## TlMoCl4 [C2/m, monoclinic]
r2SCAN+rVV10 results
unit-cell volume (24 atoms): 591.1 Å³
volume per atom: 24.63 Å³

## Li2ThGeSe3S [Pm, monoclinic]
DFT (PBEsol) results
unit-cell volume (Z = 1): 176.5 Å³
volume per atom: 22.06 Å³

## Ag2P2O7 [C2/m, monoclinic]
hybrid DFT (HSE06) results
unit-cell volume (Z = 2): 286.5 Å³

## Y2ThGe2 [P4/mbm, tetragonal]
DFT (r2SCAN) results
unit-cell volume: 255.2 Å³
number of formula units Z: 2